| compound | symmetry | theory | result |
|---|---|---|---|
| Rb2HgGeSe4 | I-4 | PET-OMAD-S (machine-learned potential) | unit cell volume 505.2 Å³; number of formula units Z 2; volume per atom 31.58 Å³ |
| KNO2 (potassium nitrite) | #8 | DFT-LDA | volume of the unit cell 133.6 Å³; number of atoms in the cell 8 |
| vacancy-ordered double perovskite cesium zirconium chloride | - | DFT (PBE) | unit cell volume 1252 Å³; number of atoms in the cell 36 |
| Ni2 Si2 Zn1 | #164 | r2SCAN meta-GGA | volume of the conventional unit cell (5 atoms) 62.40 Å³; volume per atom 12.48 Å³ |
| Hg1 Pb1 S1 Te1 | #160 | DFT-LDA | unit-cell volume (hexagonal axes, 12 atoms) 390.1 Å³ |
| elpasolite dipotassium sodium hexafluoroaluminate | - | r2SCAN meta-GGA | cell volume V (40 atoms) 528.4 Å³; volume per atom 13.21 Å³ |
| lacunar spinel GaNb4S8 | - | r²SCAN+D4 | unit cell volume (52 atoms) 998.4 Å³; volume per atom 19.20 Å³ |
| WO3 (tungsten trioxide) | #113 | DFT (PBE) | conventional cell volume (16 atoms) 229.6 Å³; volume per atom 14.35 Å³ |
| Pd1 Pt5 Ta4 | #123 | PBEsol+SOC | volume of the conventional unit cell (Z = 1) 156.7 Å³ |
| Cu3 N3 Nb2 S1 | #63 | r²SCAN+rVV10 | unit cell volume (36 atoms) 416.5 Å³ |
| Nb1 Pt2 | #139 | DFT (PBEsol) | unit cell volume (Z = 2) 95.67 Å³; volume per atom 15.94 Å³ |
| Ge4 Th2 Zr3 | #62 | r2SCAN meta-GGA | cell volume 792.0 Å³; number of formula units Z 4 |
| Ruddlesden–Popper Li2SrTa2O7 | #139 | r2SCAN meta-GGA | cell volume V (24 atoms) 283.2 Å³ |
| As4 Nb1 Ta1 | #8 | HISS+SOC | volume of the unit cell 211.8 Å³; number of formula units Z 2 |
| cubic SrZrO3 | Pm-3m | DFT (PBEsol) | volume of the unit cell 70.45 Å³; number of formula units Z 1 |
| ordered Hf0.5Zr0.5SiO4 | #82 | DFT (PBEsol) | cell volume V (24 atoms) 233.2 Å³; volume per atom 9.717 Å³ |
| Ba1 Sn2 Sr5 Te8 | #38 | r2SCAN meta-GGA | volume of the conventional unit cell 1211 Å³; number of formula units Z 2 |
| C1 Ge5 Pb2 Si4 | #156 | DFT (PBE) | cell volume V (Z = 1) 275.4 Å³; volume per atom 22.95 Å³ |
| Fe3PtPd | P4mm | MACE-MPA-0 (machine-learned potential) | cell volume 136.1 Å³; number of formula units Z 2 |
| Bi5 Fe8 Mn4 Si4 W2 | #65 | r2SCAN meta-GGA | volume of the unit cell (Z = 2) 764.1 Å³ |
| perovskite KNiF3 | Pm-3m | r²SCAN+rVV10 | conventional cell volume (Z = 1) 62.90 Å³; volume per atom 12.58 Å³ |
| Al2 Ge2 Mg1 | #164 | r2SCAN meta-GGA | unit cell volume 98.30 Å³; number of formula units Z 1; volume per atom 19.66 Å³ |
| Bi3 Hf4 Sb1 Zn4 | #107 | HSE06 hybrid DFT | cell volume V 530.9 Å³; number of atoms in the cell 24 |
| Ge3 Pb1 Te4 | #221 | TM | unit cell volume 223.7 Å³; number of atoms in the cell 8 |